Simulation summary

r2SCAN meta-GGA run on BaAuAl2 (R3m) finished: formation energy = -0.51 eV/atom
mBEEF run on CdBiSeS (R3m) finished: formation energy = -0.22 eV/atom
BEEF-vdW run on Sc4FeRu3In4 (Imm2) (remark: doubtful: it includes the strain energy of another functional's geometry) finished: formation energy = -0.31 eV/atom
DFT (PBEsol) run on K2SrTa2O7 (I4/mmm) finished: formation energy = -2.81 eV/atom
r2SCAN meta-GGA run on BeCdSn2Sb3As (Cm) finished: formation energy = -0.08 eV/atom
AM05 run on Ca2Pd2Ru2SiGe3 (C2) (remark: doubtful: it includes the strain energy of another functional's geometry) finished: formation energy = -0.66 eV/atom
DFT (PBEsol) run on GeSc2Se2Te2 (R-3m) finished: formation energy = -0.54 eV/atom
BEEF-vdW run on Na3WO4Cl (P4/nmm) finished: formation energy = -2.18 eV/atom
r2SCAN meta-GGA run on Li2AgNbS4 (Pmn21) finished: formation energy = -1.08 eV/atom
r2SCAN meta-GGA run on Eu2O2Te (I4/mmm) finished: formation energy = -2.69 eV/atom
AM05 run on BaLiSi (P63/mmc) finished: formation energy = -0.14 eV/atom
r2SCAN meta-GGA run on Ba2PbCeO6 (R-3) finished: formation energy = -2.70 eV/atom
r2SCAN meta-GGA run on MgAl2Ti3O10 (P-1) finished: formation energy = -3.25 eV/atom
r2SCAN+rVV10 run on Tl2MnZr2Se6 (C2/m) finished: formation energy = -1.16 eV/atom
DFT (PBEsol) run on Ca2Zn3La (P4/mmm) finished: formation energy = -0.23 eV/atom
r2SCAN meta-GGA run on Sc3Hf2N (P63/mmc) finished: formation energy = -0.63 eV/atom
r2SCAN meta-GGA run on WNiCu2 (P-3) finished: formation energy = 0.04 eV/atom
r2SCAN+rVV10 run on Li2BaIrBr8 (P2/m) finished: formation energy = -1.26 eV/atom
r2SCAN meta-GGA run on SmYNCl3 (C2/m) finished: formation energy = -2.45 eV/atom
r2SCAN meta-GGA run on NiGe2 (nickel digermanide) (Pnnm) finished: formation energy = -0.07 eV/atom
r2SCAN meta-GGA run on U2N2S (P-3m1) finished: formation energy = -1.89 eV/atom
r2SCAN meta-GGA run on MgMn2S4 (Imma) finished: formation energy = -1.09 eV/atom
r2SCAN meta-GGA run on Ac2P3N7 (C2/c) finished: formation energy = -1.24 eV/atom
PET-OMAD-S (machine-learned potential) run on ZrPtPb (F-43m) finished: formation energy = -0.77 eV/atom